{"compound": "BiC2PbSc4", "space_group": "P-6m2", "method": "r²SCAN", "unscreened Drude ħω_p [eV]": 4.39, "lowest bare plasma energy over all polarisations [eV]": 0.89, "energy of the lowest plasmon mode [eV]": 13.82, "opaque-surface solar absorptance α_sol [%]": 46, "width of the hyperbolic region [eV]": 0.31}
{"compound": "Ag5Al3La2", "space_group": "P-4m2", "method": "r²SCAN", "unscreened Drude ħω_p [eV]": 3.65, "lowest bare plasma energy over all polarisations [eV]": 2.92, "energy of the lowest plasmon mode [eV]": 10.69, "Q_LSP (−ε′/ε″) at 633 nm": 0.69, "opaque-surface solar absorptance α_sol [%]": 37, "light transmittance τv of a 10 nm layer [%]": 33}
{"compound": "Ba2Cu3P4", "space_group": "Ibam", "method": "r²SCAN", "unscreened Drude ħω_p [eV]": 2.86, "lowest bare plasma energy over all polarisations [eV]": 2.31, "energy of the lowest plasmon mode [eV]": 12.92, "opaque-surface solar absorptance α_sol [%]": 63, "light transmittance τv of a 10 nm layer [%]": 33, "width of the hyperbolic region [eV]": 0.00}
{"compound": "GaHf2Mo", "space_group": "P4/mmm", "method": "r²SCAN", "unscreened Drude ħω_p [eV]": 4.38, "lowest bare plasma energy over all polarisations [eV]": 3.62, "energy of the lowest plasmon mode [eV]": 19.12, "opaque-surface solar absorptance α_sol [%]": 47, "light transmittance τv of a 10 nm layer [%]": 19, "width of the hyperbolic region [eV]": 0.00}